r2SCAN meta-GGA run on tetragonal PbGe₃ [I-42d] (remark: without LO-TO splitting) finished: highest zone-center phonon = 264 cm-1